Simulation summary

We ran DFT (r2SCAN) on tetragonal CaMgGa3 (I-4m2) and found that its energy above hull (E_hull) is 0.0 meV per atom, its cohesive energy (E_coh) is 2.90 eV per atom, its electronic density of states at the Fermi level N(E_F) is 0.21 per eV per atom, its band-structure Sommerfeld coefficient γ_band is 2.50 mJ/(mol K²) and its theoretical density is 4.40 g/cm3. We ran DFT (r2SCAN) on orthorhombic LaMg14Al (Amm2) and found that its energy above hull (E_hull) is 81 meV per atom, its cohesive energy (E_coh) is 1.96 eV per atom, its electronic density of states at the Fermi level N(E_F) is 0.40 per eV per atom, its band-structure Sommerfeld coefficient γ_band is 15.0 mJ/(mol K²) and its theoretical density is 2.23 g/cm3. We ran DFT (r2SCAN) on orthorhombic HfTi2N (Cmmm) and found that its energy above hull (E_hull) is 0.0 meV per atom, its cohesive energy (E_coh) is 6.25 eV per atom, its electronic density of states at the Fermi level N(E_F) is 0.39 per eV per atom, its band-structure Sommerfeld coefficient γ_band is 3.64 mJ/(mol K²), its theoretical density is 8.07 g/cm3 and its spin-orbit-corrected formation energy per atom is -1.117 eV per atom. Measurements on W10O29 (P2/m) find a density of 7.15 g/cm³ (β-tungsten oxide (WO2.9), monoclinic). We ran r²SCAN+U on β-tungsten oxide (W10O29) and found that its energy above hull (E_hull) is 8 meV per atom, its electronic density of states at the Fermi level N(E_F) is 0.09 per eV per atom, its band-structure Sommerfeld coefficient γ_band is 8.2 mJ/(mol K²), its theoretical density is 7.08 g/cm3 and its DOS at E_F with SOC is 0.09 per eV per atom. We ran DFT (r2SCAN) on hexagonal TaVP (P-62m) and found that its energy above hull (E_hull) is 22 meV per atom, its cohesive energy (E_coh) is 6.23 eV per atom, its electronic density of states at the Fermi level N(E_F) is 0.42 per eV per atom, its band-structure Sommerfeld coefficient γ_band is 2.97 mJ/(mol K²), its theoretical density is 10.59 g/cm3 and its spin-orbit-corrected formation energy per atom is -0.889 eV per atom. We ran r²SCAN+rVV10 on orthorhombic InSn4Te5 (Immm) and found that its energy above hull (E_hull) is 17 meV per atom, its cohesive energy (E_coh) is 3.20 eV per atom, its electronic density of states at the Fermi level N(E_F) is 0.25 per eV per atom, its band-structure Sommerfeld coefficient γ_band is 5.9 mJ/(mol K²), its theoretical density is 6.52 g/cm3 and its spin-orbit-corrected formation energy per atom is -0.286 eV per atom. We ran DFT (r2SCAN) on Pd5Pt6In (Immm) and found that its energy above hull (E_hull) is 15 meV per atom, its cohesive energy (E_coh) is 4.92 eV per atom, its electronic density of states at the Fermi level N(E_F) is 1.34 per eV per atom, its band-structure Sommerfeld coefficient γ_band is 38.0 mJ/(mol K²), its theoretical density is 16.32 g/cm3 and its spin-orbit-corrected formation energy per atom is -0.171 eV per atom. We ran DFT (r2SCAN) on rhombohedral HfCu4Be (R3m) and found that its energy above hull (E_hull) is 0.0 meV per atom, its cohesive energy (E_coh) is 4.47 eV per atom, its electronic density of states at the Fermi level N(E_F) is 0.07 per eV per atom, its band-structure Sommerfeld coefficient γ_band is 0.96 mJ/(mol K²), its theoretical density is 9.86 g/cm3 and its spin-orbit-corrected formation energy per atom is -0.184 eV per atom.